Computed values

We ran r2SCAN + SOC on monoclinic BaSr<sub>2</sub>Cr<sub>2</sub>O<sub>8</sub> in C2 and found that its spin magnetisation is 0.13 T.